DFT results

DFT-r2SCAN gives HfZr5N3 (Cmmm) an optical dielectric constant (real part, 633 nm) of 2.7 and an ε″(633 nm) of 14.
HISS gives the (100) facet of MoNi2Si2 (P4/mbm) (13.4 Å slab) (remark: doubtful: it includes the strain energy of another functional's geometry) a surface formation energy of 2.80 J m-2.
DFT-r2SCAN gives rock-salt ZrC (Fm-3m) an imaginary part of the interband dielectric function averaged over 800–2500 nm of 25.1, an average C_abs/V of a small sphere in water (λ = 700–1350 nm) of 6.4 μm² per μm³ and an average C_abs/V of a small sphere in water (λ = 400–700 nm) of 15.7 μm² per μm³.
r2SCAN+U and HSE06 gives TiVO4 (I41md) a total IR intensity of 15743 km/mol and a max. polar LO freq. of 868 cm-1.